DFT results

- Al1 Ru6 Ti5 (Immm, No. 71): r²SCAN shear elastic modulus 117 GPa, modulus of elasticity 301 GPa, Poisson ratio (ν) 0.28, mass per unit volume 8.49 g/cc, incompressibility K 230 GPa, A^U 0.26
- Pd5CuAu2 (I4/mmm): r²SCAN shear elastic modulus 52.0 GPa, modulus of elasticity 142 GPa, Poisson ratio (ν) 0.37, mass per unit volume 13.5 g/cc, incompressibility K 176 GPa, A^U 1.1
- Hf3Rh2Zn3 (P-62m): r²SCAN shear elastic modulus 43.3 GPa, modulus of elasticity 117 GPa, Poisson ratio (ν) 0.35, mass per unit volume 11.1 g/cc, incompressibility K 133 GPa, A^U 0.82
- MnNiZn6 (P4/mmm): r²SCAN shear elastic modulus 51.9 GPa, modulus of elasticity 135 GPa, Poisson ratio (ν) 0.30, mass per unit volume 7.95 g/cc, incompressibility K 113 GPa, A^U 1.1